Calculated properties

r2SCAN shifted to the HSE06 gap run on SrRh2P4O14 (P-1, no. 2) finished: refractive index at 589 nm in a direction 52° from the b axis = 1.82, c-axis refractive index at 589 nm = 1.87, index of refraction at 589 nm along a principal axis tilted 35° from a = 1.90
r2SCAN+rVV10 shifted to the HSE06 gap run on C10H8ClN3O4 (P21, no. 4) finished: refractive index (589 nm, 37° from c) = 1.67, index of refraction for b-polarized light (589 nm) = 1.81, index of refraction at 589 nm along a principal axis tilted 44° from a = 2.02
r2SCAN+rVV10 shifted to the HSE06 gap run on RbLiCl2 (Cmcm) finished: refractive index for 589 nm light polarised parallel to the a-axis = 1.60, index of refraction for b-polarized light (589 nm) = 1.61, c-axis refractive index at 589 nm = 1.60
r2SCAN+U+rVV10 shifted to the HSE06 gap run on CsCo4Cl8 (P3) finished: refractive index for 589 nm light polarised normal to the c axis = 1.93, c-axis refractive index at 589 nm = 1.42
r2SCAN+rVV10 shifted to the HSE06 gap run on RbK2InBr4 (P2/m) finished: index of refraction for b-polarized light (589 nm) = 1.84, refractive index at 589 nm nearly normal to the bc plane = 1.84, refractive index (589 nm, 4° from c) = 1.85
r2SCAN+rVV10 shifted to the HSE06 gap run on ZrGeF6 (P2/c, no. 13) finished: index of refraction for b-polarized light (589 nm) = 1.68, index of refraction at 589 nm along a principal axis tilted 8° from a = 1.70, RI at 589 nm (close to the ab-plane normal) = 1.74
r2SCAN shifted to the HSE06 gap run on Na5SnP3 (P21/c) finished: index of refraction for b-polarized light (589 nm) = 3.28, index of refraction at 589 nm along a principal axis tilted 12° from a = 3.42, refractive index (589 nm, 19° from c) = 3.45
r2SCAN+rVV10 shifted to the HSE06 gap run on C22H22O4 (P-1, no. 2) finished: refractive index at 589 nm in a direction 22° from the b axis = 1.55, index of refraction at 589 nm along a principal axis tilted 36° from a = 1.85, refractive index (589 nm, 17° from c) = 2.16
r2SCAN shifted to the HSE06 gap run on NbTa2O7F (Cmmm, no. 65) finished: refractive index for 589 nm light polarised parallel to the a-axis = 2.13, index of refraction for b-polarized light (589 nm) = 2.15, c-axis refractive index at 589 nm = 2.58
r2SCAN shifted to the HSE06 gap with spin–orbit coupling run on PbMgAcI (R-3m, no. 166) finished: refractive index for 589 nm light polarised normal to the c axis = 4.58, c-axis refractive index at 589 nm = 4.05
r2SCAN+rVV10 shifted to the HSE06 gap run on monoclinic arsenic triselenide finished: index of refraction for b-polarized light (589 nm) = 3.29, index of refraction at 589 nm along a principal axis tilted 7° from a = 3.50, RI at 589 nm (close to the ab-plane normal) = 3.80; vs measured: refractive index 3.24 (monoclinic, single crystal, at 632 nm, principal index n1, larger of two listed)
r2SCAN+rVV10 shifted to the HSE06 gap run on In2Ba3As4 (Pnnm, no. 58) finished: refractive index for 589 nm light polarised parallel to the a-axis = 3.40, index of refraction for b-polarized light (589 nm) = 3.54, c-axis refractive index at 589 nm = 3.73
r2SCAN+rVV10 shifted to the HSE06 gap run on CsRbGeS3 (C2/m) finished: index of refraction for b-polarized light (589 nm) = 1.93, index of refraction at 589 nm along a principal axis tilted 12° from a = 2.04, refractive index (589 nm, 48° from c) = 2.06
r2SCAN+U shifted to the HSE06 gap run on Mn2Cs3O4 (P21/c, no. 14) finished: refractive index (589 nm, 27° from c) = 1.87, index of refraction at 589 nm along a principal axis tilted 56° from a = 1.88, index of refraction for b-polarized light (589 nm) = 1.99
r2SCAN+U shifted to the HSE06 gap run on CrPbSbO6 (P-31c, no. 163) finished: refractive index for 589 nm light polarised normal to the c axis = 2.51, c-axis refractive index at 589 nm = 2.50
r2SCAN+U+rVV10 shifted to the HSE06 gap run on Fe2CoKBr8 (P1, no. 1) finished: refractive index (589 nm, 31° from c) = 2.09, refractive index at 589 nm in a direction 49° from the b axis = 2.11, index of refraction at 589 nm along a principal axis tilted 44° from a = 2.14
r2SCAN shifted to the HSE06 gap run on K3Ru2O6 (R3) finished: refractive index for 589 nm light polarised normal to the c axis = 2.00, c-axis refractive index at 589 nm = 2.62
r2SCAN shifted to the HSE06 gap run on Al3O7P (R3m, no. 160) finished: refractive index for 589 nm light polarised normal to the c axis = 1.65, c-axis refractive index at 589 nm = 1.64
r2SCAN+U+rVV10 shifted to the HSE06 gap run on Au2MnF8 (P-1, no. 2) finished: refractive index at 589 nm in a direction 42° from the b axis = 0.62, index of refraction at 589 nm along a principal axis tilted 47° from a = 1.60, refractive index (589 nm, 43° from c) = 1.82
r2SCAN+U+rVV10 shifted to the HSE06 gap run on Fe(CF3SO3)2·6H2O (P-1, no. 2) finished: RI at 589 nm (close to the ab-plane normal) = 1.47, refractive index at 589 nm in a direction 4° from the b axis = 1.52, refractive index for 589 nm light polarised parallel to the a-axis = 1.53
r2SCAN+U shifted to the HSE06 gap run on PdCrF6 (P-1) finished: principal refractive index at 589 nm approximately along b* = 2.04, index of refraction at 589 nm along a principal axis tilted 30° from a = 2.24, refractive index (589 nm, 31° from c) = 2.44
r2SCAN+rVV10 shifted to the HSE06 gap run on C17H17NO3 (P21/m, no. 11) finished: index of refraction for b-polarized light (589 nm) = 1.55, index of refraction at 589 nm along a principal axis tilted 22° from a = 2.00, refractive index (589 nm, 42° from c) = 2.16
r2SCAN+rVV10 shifted to the HSE06 gap run on Cs2NbI4Br2 (I4/mmm) finished: refractive index for 589 nm light polarised normal to the c axis = 2.24, c-axis refractive index at 589 nm = 2.30
r2SCAN+rVV10 shifted to the HSE06 gap run on AcYRb2S4 (P2/m, no. 10) finished: RI (λ = 589 nm, ⊥ ab plane) = 2.12, index of refraction for b-polarized light (589 nm) = 2.22, refractive index for 589 nm light polarised parallel to the a-axis = 2.23